r²SCAN run on LaIrAs [I4₁md] finished: phonon-limited resistivity at 300 K along the best direction in r2SCAN = 107.11 μΩ cm
r²SCAN run on Pt₂RhGe [Fmmm] finished: phonon-limited resistivity at 300 K along the best direction in r2SCAN = 50.67 μΩ cm
r²SCAN run on MgNbB₄ [P6/mmm] finished: phonon-limited resistivity at 300 K along the best direction in r2SCAN = 13.92 μΩ cm, ratio of the highest to the lowest resistivity by direction in r2SCAN = 1.61, phonon-limited resistivity at 77 K by Ziman's formula in r2SCAN = 0.86 μΩ cm, rise of the phonon-limited resistivity with temperature at 300 K in r2SCAN = 0.512 % per K, Drude lifetime of the electrons at 300 K in r2SCAN = 10.0 fs, plasma energy in r2SCAN = 5.54 eV